[r²SCAN+rVV10] SmCaKBr6 (P-31c): formation energy = -2.16 eV per atom
[r²SCAN] Fe4Nb3B7 (Cmcm): formation energy = -0.53 eV per atom
[HSE] NbNaSe2 (P-6m2): formation energy = -1.16 eV per atom
[r²SCAN] IrFe6Ge (P4/mmm): formation energy = -0.07 eV per atom
[r²SCAN+D3(BJ)] ordered Zn0.5Cd0.5S0.25Se0.25Te0.5 (Fmm2) (remark: doubtful: it includes the strain energy of another functional's geometry): formation energy = -0.64 eV per atom
[r²SCAN] silver indium selenide (AgInSe2) (P3m1): formation energy = -0.44 eV per atom [expt.: AgInSe2 (I-42d): formation enthalpy -241.8 kJ/mol]
[r²SCAN] NbPt12Al3 (P4/mmm): formation energy = -0.74 eV per atom
[r²SCAN+rVV10] Sc2SiTe (R-3m): formation energy = -1.09 eV per atom
[r²SCAN] Y2CuInS4 (Cmcm): formation energy = -1.63 eV per atom
[optPBE-vdW] Al2FeMn (Fm-3m): formation energy = -0.28 eV per atom
[PET-OMat-S (machine-learned potential)] WTiGe (P4/nmm): formation energy = -0.29 eV per atom
[PET-MAD-S 1.6 (machine-learned potential)] Au4In2Sn3BiSb2 (I-42m): formation energy = -0.07 eV per atom